Simulation summary

RbZn2BO3Cl2 (space group R32, rhombohedral) | PBE | unit cell volume (hexagonal axes, Z = 3) 608.8 Å³ | volume per atom 22.55 Å³
LiZr3N4 (space group I4/mmm, tetragonal) | r²SCAN | unit cell volume (Z = 2) 184.8 Å³
YB (space group Cmcm, orthorhombic) | GAM | unit cell volume 142.1 Å³ | number of atoms in the cell 8 | volume per atom 17.77 Å³
KHO (space group Cmc21, orthorhombic) | mBEEF | unit cell volume (Z = 4) 170.9 Å³